Computed values

YPt2CuSi2 [P-3m1] by DFT (r2SCAN) -> elastic constant (C11) 261 GPa, elastic constant (C12) 174 GPa, elastic constant (C13) 88.9 GPa, elastic constant (C33) 181 GPa, elastic constant (C44) 33.8 GPa, elastic constant (C14) 33.2 GPa
Ca2ZnIn3 [Cm] by DFT (r2SCAN) -> elastic constant (C11) 77.1 GPa, elastic constant (C12) 27.4 GPa, elastic constant (C13) 27.8 GPa, elastic constant (C22) 94.0 GPa, elastic constant (C23) 34.0 GPa, elastic constant (C33) 74.5 GPa
PdNb₂Ta₇ [P1̄] by DFT (r2SCAN) -> elastic constant (C24) 0.4 GPa, elastic constant (C25) -0.5 GPa, elastic constant (C26) -2.4 GPa, elastic constant (C34) -1.0 GPa, elastic constant (C35) -1.6 GPa, elastic constant (C36) 4.6 GPa
Ga₈Ag₃Tb₃ [Immm] by DFT (r2SCAN) -> elastic constant (C11) 150 GPa, elastic constant (C12) 75.0 GPa, elastic constant (C13) 58.9 GPa, elastic constant (C22) 143 GPa, elastic constant (C23) 53.6 GPa, elastic constant (C33) 141 GPa
Zn₄Ni₂Y₃ [C2/m] by DFT (r2SCAN) -> elastic constant (C11) 114 GPa, elastic constant (C12) 74.4 GPa, elastic constant (C13) 57.9 GPa, elastic constant (C22) 133 GPa, elastic constant (C23) 74.6 GPa, elastic constant (C33) 105 GPa
Co₂FeTi₃ [P3̄m1] by DFT (r2SCAN) -> elastic constant (C11) 270 GPa, elastic constant (C12) 91.1 GPa, elastic constant (C13) 94.7 GPa, elastic constant (C33) 266 GPa, elastic constant (C44) 93.2 GPa, elastic constant (C14) 5.9 GPa
Al₂Ir₃Nb [P4/mmm] by DFT (r2SCAN) -> elastic constant (C11) 478 GPa, elastic constant (C12) 134 GPa, elastic constant (C13) 180 GPa, elastic constant (C33) 423 GPa, elastic constant (C44) 159 GPa, elastic constant (C66) 125 GPa
Ti₂Zr₂N₃ [C2/m] by DFT (r2SCAN) -> elastic constant (C11) 354 GPa, elastic constant (C12) 152 GPa, elastic constant (C13) 164 GPa, elastic constant (C22) 410 GPa, elastic constant (C23) 91.4 GPa, elastic constant (C33) 399 GPa